{"compound": "Ti2MoFe6", "space_group": "R-3m", "method": "DFT (r2SCAN)", "volume of the conventional unit cell (hexagonal axes, Z = 6) [Å³]": 712.3}
{"compound": "intermetallic ScFeCo", "space_group": "#74", "method": "DFT (PBEsol)", "unit cell volume (12 atoms) [Å³]": 158.7, "volume per atom [Å³]": 13.23}
{"compound": "GaTaO4 (gallium tantalum oxide)", "space_group": "#216", "method": "DFT (r2SCAN)", "unit cell volume (Z = 4) [Å³]": 598.9}
{"compound": "NiPtCu2", "space_group": "I4/mmm", "method": "DFT (PBEsol)", "unit cell volume [Å³]": 96.69, "number of atoms in the cell": 8}
{"compound": "WGe2 (tungsten germanide)", "space_group": "#70", "method": "hybrid DFT (HSE06)", "volume of the conventional unit cell (24 atoms) [Å³]": 360.0, "volume per atom [Å³]": 15.00}
{"compound": "intermetallic ZrCu2Zn", "space_group": "#225", "method": "r2SCAN+D3(BJ)", "volume of the conventional unit cell (Z = 4) [Å³]": 229.1}
{"compound": "ammineite (Cu(NH3)2Cl2)", "method": "r2SCAN+U+rVV10", "volume of the unit cell [Å³]": 460.7, "number of atoms in the cell": 44}
{"compound": "Be2SeTe", "space_group": "#122", "method": "DFT (PBEsol)", "volume of the unit cell [Å³]": 309.1, "number of formula units Z": 4}
{"compound": "intermetallic Au7AgCuSn3", "space_group": "#44", "method": "hybrid DFT (HSE06)", "volume of the unit cell [Å³]": 444.4, "number of atoms in the cell": 24}
{"compound": "NaAlS2 (sodium aluminum sulfide)", "space_group": "#164", "method": "DFT (r2SCAN)", "volume of the conventional unit cell (4 atoms) [Å³]": 72.06}
{"compound": "intermetallic RhCo3Ni", "space_group": "#44", "method": "MACE-MPA-0 (machine-learned potential)", "unit cell volume (10 atoms) [Å³]": 118.1}
{"compound": "Cd5ZnS6", "space_group": "P3m1", "method": "CHGNet 0.3.0 (machine-learned potential)", "cell volume (Z = 1) [Å³]": 303.0}
{"compound": "intermetallic BaIn4", "space_group": "#139", "method": "RPBE", "unit cell volume (10 atoms) [Å³]": 328.9, "volume per atom [Å³]": 32.89}
{"compound": "ScFeGe (scandium iron germanide)", "space_group": "#189", "method": "DFT (r2SCAN)", "volume of the conventional unit cell [Å³]": 147.2, "number of atoms in the cell": 9, "volume per atom [Å³]": 16.35}
{"compound": "BaPbHf2O6 (barium lead hafnium oxide)", "space_group": "#123", "method": "LAK", "conventional cell volume [Å³]": 145.1, "number of formula units Z": 1}
{"compound": "SrLiAuGeS2Se2", "space_group": "#1", "method": "rev-vdW-DF2", "unit cell volume [Å³]": 188.6, "number of formula units Z": 1}